First-principles data

* Sc$_{2}$Zr$_{2}$MoTc$_{7}$ (No. 47): r²SCAN unit cell volume (Z = 1) 195.5 Å³, volume per atom 16.29 Å³
* MgVO$_{2}$ (No. 166): r²SCAN+U unit-cell volume (hexagonal axes, 12 atoms) 115.9 Å³
* ordered Sn$_{0.5}$Si$_{0.5}$C (No. 160): PET-MAD-S 1.6+D3(BJ) (machine-learned potential) cell volume V (hexagonal axes, 12 atoms) 156.6 Å³
* LiCoAlH5 (P4/nmm): r²SCAN cell volume V 111.0 Å³, number of atoms in the cell 16